| Compound | Symmetry | System | Method | Remark | Result |
|---|---|---|---|---|---|
| trigonal MnRhAsO6 | P-31c | - | r2SCAN+U | - | formation energy from the elements -1.39 eV per atom |
| tetragonal Ti2Ir3In | P4/mmm | - | r2SCAN | - | N_3d(EF) of Ti in states/(eV·Ti atom) 0.88; N_5d(EF) of Ir in states/(eV·Ir atom) 0.29; N_5s(EF) of In in states/(eV·In atom) 0.042; N_5p(EF) of In in states/(eV·In atom) 0.086 |
| Rb2Zn3(P2O7)2 | P21 | - | HSE06 | - | theoretical band gap Eg 6.22 eV |
| orthorhombic Zr5Ge3 | Fmmm | - | HSE06 | - | average DOS within approximately ±0.4 eV of the Fermi level 0.689 states/eV per atom |
| rhombohedral TlSn(SO4)2 | R-3 | - | r2SCAN shifted to the HSE06 gap | - | theoretical blueshift of the absorption onset from the bandgap 0.04 eV; direct absorption edge (α = 10 μm⁻¹) 4.07 eV; direct optical absorption coefficient α at λ = 589 nm 0.00 per μm; maximum theoretical PV efficiency for a 0.5-micrometer-thick absorber (direct absorption only) 3.2 % |
| tetragonal Ti2Pd2InSb | I-42d | calculated at 300 K | r2SCAN | - | lattice thermal conductivity along the a axis within a single 100 nm grain 5.7 W/(m K); κL ∥ b (within one 100 nm grain) 5.7 W/(m K); κL ∥ c (within one 100 nm grain) 5.2 W/(m K) |
| rhombohedral ZnIn2SiO6 | R-3 | - | PET-OMat-S+D3(BJ) (machine-learned potential) | - | elastic tensor component C44 61.88 GPa; VRH Poisson's ratio 0.299; longitudinal sound velocity vl (polycrystalline) 6.281 km s⁻¹; transverse sound velocity vt of the polycrystalline aggregate 3.361 km s⁻¹; Debye characteristic temperature from elastic data 509.2 K |
| tetragonal BaAl2Te4 | I4/m | - | r2SCAN+rVV10 | - | E above hull 70 meV/atom; energy of cohesion 3.81 eV per atom; density 4.82 g/cm^3; formation energy per atom including spin-orbit coupling -0.982 eV per atom |
| NaCdSbTe3 | P21/m | - | r2SCAN+rVV10 | - | Cd 4d PDOS per atom integrated over occupied states 10; occupied Cd 4d band center relative to the valence band maximum -8.57 eV; Sb 5s PDOS per atom integrated over occupied states 1.9; occupied Sb 5s band center relative to the valence band maximum -8.43 eV; Sb 5p PDOS per atom integrated over occupied states 2.7; Te 5s PDOS per atom integrated over occupied states 1.9 |
| 3R-CuScO2 | - | Cu vacancy migration, ion charge: 1, path: the easiest | r2SCAN on a learned potential's paths | - | migration energy 1.16 eV |
| tetragonal Ti2WRh | P4/mmm | - | r2SCAN | - | volume 15.3 Å³ per atom |
| Nb2O5 | P1 | Cl on O's site, site 1a at 0.62 0.4 0.85 | r2SCAN with HSE06 band edges | further charges may be stable | no. of unpaired electrons for defect charge +1 0.00; no. of unpaired electrons for defect charge 0 1 |
| monoclinic PaCl5 | C2/c | - | HSE06 | - | theoretical band gap Eg 3.79 eV |
| HfZrO4 | P21 | calculated at 300 K | r2SCAN | - | third-order force as a percentage of the second-order force for classical thermal displacements 12; percentage contribution of four-phonon processes to the scattering of heat-carrying phonons 3; 100 × κC/(κP + κC) 5 |
| tetragonal PdAg8 | I4/mmm | - | r2SCAN | - | resistivity–mean free path product along the worst axis 14.1 ×10⁻¹⁶ Ω m² |
| monoclinic AmTi2O6 | C2/m | - | r2SCAN | - | formation energy from the elements -3.25 eV per atom |
| tetragonal SrLa2AlN | P4/mmm | - | r2SCAN+rVV10 | - | Vzz(N) 1.50 ×10²¹ V/m²; electric field gradient asymmetry η at the nitrogen nucleus 0.00; abs(CQ) for N 0.743 MHz; maximum nitrogen nuclear quadrupole resonance (NQR) frequency 0.557 MHz |
| hexagonal Li8SiO6 | P63cm | - | r2SCAN | - | n (E ⊥ c) 1.617; index of refraction for c-polarized light 1.625 |
| trigonal UB12H12 | P31c | - | r2SCAN shifted to the HSE06 gap | - | refractive index extrapolated to infinite wavelength 2.21; ε∞ 4.89; optical constant n at 589 nm 1.84; static electronic birefringence 0.009; double refraction for 589 nm light 0.633; direct absorption edge (α = 1 μm⁻¹) 1.57 eV |
| tetragonal LaThSe2 | P4/mmm | - | PBEsol | - | magnetization M 0.00 μB/atom |
| orthorhombic GdCoC2 | Amm2 | - | r2SCAN | - | saturation magnetisation μ_0M_s 1.66 T; spin polarization ratio at the Fermi level 32 % |
| triclinic K2MgMo2O8·2H2O | P-1 | - | r2SCAN | - | K 3p PDOS per atom integrated over occupied states 6.0; occupied K 3p band center relative to the valence band maximum -10.47 eV; Mo 4d PDOS per atom integrated over occupied states 3.5; occupied Mo 4d band center relative to the valence band maximum -3.12 eV; O 2p PDOS per atom integrated over occupied states 4.9; occupied O 2p band center relative to the valence band maximum -1.71 eV |
| Ba2AgF6 | Cmce | - | r2SCAN | - | Curie point 16 K; mean-field estimate of the ordering temperature 50 K; Curie–Weiss temperature 50 K; bandwidth of the spin-wave dispersion 57 meV |
| hexagonal perovskite Ba5Ta4O15 | - | substitutional Mo on the Ta site, 2c position, (x, y, z) = (0, 0, 0.31) | r2SCAN with HSE06 band edges | - | donor level (1+/0) above Ev 3.54 eV; donor level (1+/0) below Ec 0.98 eV; acceptor level (0/1−) above Ev 4.14 eV; acceptor level (0/1−) below Ec 0.39 eV |
| monoclinic AgO | P21/c | (111) surface | r2SCAN | - | surface energy σ 0.82 J/m2 |
| orthorhombic GdGa | Cmcm | elements: metals | r2SCAN | another defect is cheaper | ΔE for the lowest-energy site swap of two unlike atoms 2.81 eV |
| rhombohedral LaCeN2 | R-3m | - | r2SCAN | - | K0 120 GPa |
| Ca2Si5N8 | Cc | - | r2SCAN | - | density 3.07 g/cm^3; signed distance to the hull of all other phases (positive above) -38 meV/atom; energy of cohesion 5.80 eV per atom |
| tetragonal MoW3O12 | P4 | - | PBEsol | - | volume 13.5 Å³ per atom |
| cubic YAg3Ti4O12 | Im-3 | - | r2SCAN | - | N_4d(EF) of Ag in states/(eV·Ag atom) 0.70; N_4d(EF) of Y in states/(eV·Y atom) 0.020; N_3d(EF) of Ti in states/(eV·Ti atom) 0.19; N_2p(EF) of O in states/(eV·O atom) 0.15 |
| TiMo4Ga2 | P2/m | - | r2SCAN | - | magnetization M 0.00 μB/atom |
| cubic MgSc3O | Pm-3m | +4.5% [110]/[001] shear strain | PBEsol | - | lowest optical-branch frequency at the BZ center (negative for an imaginary mode) 194.2 cm^-1 |